1. orthorhombic Al2W3O12: r²SCAN net moment per formula unit 0.00 μB
2. TaNb2O3 (tantalum niobium oxide) (space group P4/mmm, #123): GGA-PBEsol net magnetic moment 0.00 μB/formula unit
3. intermetallic Y2WIr3 (space group R-3m, #166): r²SCAN total magnetic moment 0.00 μB per formula unit
4. Ag2MnCl4 (silver manganese chloride) (space group P-3m1, #164): r2SCAN+U+rVV10 magnetic moment 0.00 μB per formula unit
5. Li3Si (space group Fm-3m): GGA-PBE net moment per formula unit 0.00 μB
6. intermetallic Co7PtNi2 (space group P3m1, #156): GGA-PBEsol (remark: another spin order may be lower) magnetic moment per formula unit 13.08 μB
7. CaBiF6 (calcium bismuth fluoride) (space group P42/m, #84): GGA-PBEsol magnetic moment per formula unit 0.00 μB
8. Rb2Ba2O3 (space group R-3m): r²SCAN magnetic moment 0.00 μB per formula unit
9. intermetallic Co2FeGa (space group P4/mmm, #123): TM (remark: other calculations of this phase find no net moment) magnetic moment 4.97 μB per formula unit
10. V3Ga2C2 (vanadium gallium carbide) (space group P63/mmc, #194): r²SCAN magnetic moment 0.00 μB per formula unit
11. NdScO3 (space group Cmcm): r²SCAN (remark: 4f moments left out) magnetic moment 0.00 μB/formula unit
12. monoclinic Y2O3 (space group C2/m): r2SCANh magnetic moment 0.00 μB per formula unit
13. BaPu4S8 (barium plutonium sulfide) (space group C2/m, #12): r2SCAN+rVV10 net moment per formula unit 18.00 μB
14. MnFeNi2Sb2 (manganese iron nickel antimonide) (space group P-4m2, #115): r²SCAN magnetic moment per formula unit 8.55 μB
15. Ba2SrWO6 (barium strontium tungsten oxide) (space group P21/c, #14): GGA-PBEsol total spin moment 0.00 μB/formula unit
16. Ru3As4Te2 (space group P21/c, #14): r²SCAN total spin moment per formula unit 0.00 μB
17. CaGd2O4 (calcium gadolinium oxide) (space group Fd-3m, #227): r²SCAN net magnetic moment 0.00 μB per formula unit
18. Rb2AgCuF6 (space group Fm-3m): HSE total spin moment 0.00 μB/formula unit
19. intermetallic TiCrIrZn (space group F-43m, #216): rSCAN (remark: another spin order may be lower) total spin moment per formula unit 2.99 μB
20. Ca3FeO4 (calcium iron oxide) (space group Pm-3m, #221): AM05 (remark: another spin order may be lower) total magnetic moment 4.0 μB/formula unit
21. Cs6Sn43H6 (cesium tin hydride) (space group R32, #155): r²SCAN magnetic moment 0.00 μB per formula unit
22. ZnSiAs2 (space group Pna21): HSE total magnetic moment 0.00 μB per formula unit
23. intermetallic TiCo5 (space group Cmmm, #65): LDA total spin moment per formula unit 5.14 μB
24. Mo2RuB2 (molybdenum ruthenium boride) (space group P4/mbm, #127): r²SCAN magnetic moment 1.29 μB/formula unit